HSE06 run on orthorhombic aluminum tetraoxycarbide (Cmc21), boron atom occupying a carbon lattice site (remark: further charges may be stable) finished: E(+1/0) - E_VBM = 1.30 eV, E_CBM - E(+1/0) = 3.89 eV, E(0/−1) - E_VBM = 2.73 eV, E_CBM - E(0/−1) = 2.46 eV